Computed values

Task: estimate the DFT-PBEsol result for Pb₆Sn₄Se₄TeS₅ (space group Pm, No. 6).
Answer: unit cell volume 534.3 Å³ and number of atoms in the cell 20

Q: What does DFT-PBEsol give for BaPbZr2O6 (space group P4/mmm)?
A: The conventional cell volume is 144.7 Å³, the number of atoms in the cell is 10 and the volume per atom is 14.47 Å³.